B3I2Li2N3 in P321
functional: rev-vdW-DF2
magnetic moment: 0.00 μB/atom